F-43m ZnSe(100) on P-4m2 InGaAs2(001) [zincblende (100)], fit 3
functional: r2SCAN+rVV10
closest approach of atoms across the junction: 2.41 Å

CaNiF6 (R-3)
functional: r2SCAN+U
specific isochoric heat capacity cv at T = 298 K: 0.747 kJ/(kg K)

monoclinic ZrO2 (P21/c), Ca on Zr's site next to Cl on O's site
functional: DFT-r2SCAN
remark: the host may rearrange around Ca_Zr–Cl_O(+2); a lower state of Ca_Zr–Cl_O(+2) may be missing; the host may rearrange around Ca_Zr–Cl_O(+1)
(+2/+1) thermodynamic transition level above the valence band edge: -0.11 eV

AlSbO4 (Cmmm)
functional: DFT-r2SCAN
electron effective mass m*: 0.32 m0

C12H13N3S (P-1)
functional: r2SCAN+rVV10
stiffness matrix element C11: 20.4 GPa
stiffness matrix element C12: 8.9 GPa
stiffness matrix element C13: 5.3 GPa
stiffness matrix element C22: 16.8 GPa
stiffness matrix element C23: 4.7 GPa
stiffness matrix element C33: 38.3 GPa

NdMoReO8 (P2_1/c)
functional: DFT-r2SCAN
stiffness matrix element C44: 17.5 GPa
stiffness matrix element C55: 17.5 GPa
stiffness matrix element C66: 20.9 GPa
stiffness matrix element C15: -1.6 GPa
stiffness matrix element C25: -3.1 GPa
stiffness matrix element C35: 0.3 GPa

Sc2S3 (C2/c)
functional: DFT-r2SCAN
E_above_hull: 29 meV/atom
atomization energy per atom: 5.55 eV/atom
mass density: 2.91 g cm⁻³
measured: Sc2S3 (Fddd): cohesive energy = 5.71 eV per atom (heats of formation); Sc2S3 (orthorhombic, Fddd): density = 2.91 g/cm³ (298 K)

KLiTlBr3 (P21/m)
functional: r2SCAN+rVV10
mean Bader charge on potassium atoms: 0.85 e
mean Bader charge on lithium atoms: 0.89 e
mean Bader charge on thallium atoms: 0.67 e
mean Bader charge on bromine atoms: -0.80 e

TlBiS2 (R-3m), valence-band holes
functional: r2SCAN with spin–orbit coupling
remark: The undoped crystal's own electrons and holes change the coefficient by 10 μV/K or more up to 10¹⁸ per cm³ at 300 K, up to 10¹⁹ at 600 K and up to 10¹⁹ at 900 K, and the second set's often at heavier doping and lower temperature too. Those values, of which some even have their sign reversed, hang on the gap, and on giving electrons and holes the same relaxation time. r2SCAN usually makes a gap too narrow. HSE06 gives these bands a gap of 0.27 eV
maximum power factor per unit relaxation time (PF/τ) for Seebeck magnitudes ≥ 100 μV/K at room temperature: 1.3 ×10¹⁰ W/(m K² s)
maximum power factor per unit relaxation time (PF/τ) for Seebeck magnitudes ≥ 100 μV/K at 600 K: 42 ×10¹⁰ W/(m K² s)

Rb3TlTh2Se6 (C2/m)
functional: r2SCAN+rVV10
E_above_hull: 24 meV/atom
atomization energy per atom: 4.48 eV/atom
mass density: 5.73 g cm⁻³
heat of formation with spin-orbit effects included: -1.651 eV/atom

fluorite-type CoF2
functional: r2SCAN+U
magnetization M: 0.00 μB/atom

Rb3Ce3PaTe8 (R-3m)
functional: r2SCAN+rVV10
electron effective mass m*: 36.00 m0

ordered Hf0.5Zr0.5O2 (I4_1md)
functional: DFT-r2SCAN
Raman shift Δν̃ of the most intense peak: 307 cm-1
percent area of the most intense Raman band: 52
Raman scattering efficiency of the most intense mode: 300 ×10⁻⁹ per cm per sr
total Raman scattering efficiency: 570 ×10⁻⁹ per cm per sr
Tr(ε∞)/3: 4.90

Ga2AlP3 (Cm), at p = 2 GPa
functional: WC
remark: doubtful
electron effective mass m*: 0.27 m0

N2S4O2 (P-1)
functional: r2SCAN+rVV10
E_above_hull: 298 meV/atom
atomization energy per atom: 3.56 eV/atom
mass density: 2.16 g cm⁻³

Mn3RuN (Pmmm)
functional: DFT-r2SCAN
remark: metallic, and in good metals electrons carry most of the heat
ratio of bulk to shear moduli (K/G): 1.46
longitudinal wave speed cL: 5.98 km s⁻¹
vt: 3.58 km s⁻¹
average sound velocity: 3.96 km s⁻¹
TD: 517 K
theoretical minimum κL: 1.4 W/m·K

CoNiB (Fmmm)
functional: DFT-r2SCAN
(ρλ)_max (worst transport axis): 18.6 ×10⁻¹⁶ Ω m²

HfZrBiAs (P6_3mc)
functional: DFT-r2SCAN
mean Bader charge on hafnium atoms: 1.57 e
mean Bader charge on zirconium atoms: 1.50 e
mean Bader charge on bismuth atoms: -1.23 e
mean Bader charge on arsenic atoms: -1.85 e

NiPd5P (P4/mmm)
functional: DFT-r2SCAN
highest spin moment in any atom-centred sphere: 1.36 μ_B

olivine-type Mg2SiSe4
functional: DFT-r2SCAN
energy offset between the first and second valence bands: 0.06 eV

ScZnGaAl (Pmmm)
functional: DFT-r2SCAN
stiffness matrix element C44: 78.4 GPa
stiffness matrix element C55: 75.5 GPa
stiffness matrix element C66: 76.5 GPa

ScMgSn4 (I4/mcm)
functional: DFT-r2SCAN
electric field gradient (EFG) Vzz at scandium nuclei: -1.88 ×10²¹ V/m²
asymmetry parameter η of the Sc EFG tensor: 0.00
Sc quadrupolar coupling constant CQ (absolute value): 10.0 MHz
highest nuclear quadrupole resonance frequency of scandium: 2.15 MHz
electric field gradient (EFG) Vzz at magnesium nuclei: -0.43 ×10²¹ V/m²
asymmetry parameter η of the Mg EFG tensor: 0.00

MoO (P-4m2)
functional: r2SCAN+U
magnetization M: 0.00 μB/atom

CaNi4Ga6 (P-6m2)
functional: DFT-r2SCAN
shear modulus of elasticity: 50.4 GPa
Young's modulus (Y): 132 GPa
Poisson's ratio ν: 0.31
mass density: 7.14 g cm⁻³
inverse volume compressibility: 118 GPa
universal anisotropy factor AU: 0.04